Computed values

formula & symmetry & theory & ε$_∞$ (r2SCAN) \\
\hline
ThNBr & P4/nmm, tetragonal & r²SCAN & 5.38 \\
Hf3GeO8 & I-42m & r²SCAN & 4.52 \\